Calculated properties

We ran DFT (PBEsol) on In2BNP2 (No. 8) and found that its volume of the conventional unit cell is 201.4 Å³ and its number of atoms in the cell is 12.
We ran r2SCAN meta-GGA on Cu2SiS2Se (No. 44) and found that its volume of the conventional unit cell (Z = 2) is 222.2 Å³.
When GaBiAg2Se4 (No. 12) is calculated with PET-OMat-S (machine-learned potential), the volume of the conventional unit cell is 366.9 Å³ and the number of formula units Z is 2.
When wurtzite InN (P63mc) is calculated with GFN1-xTB (tight binding), the volume of the conventional unit cell (Z = 2) is 69.66 Å³.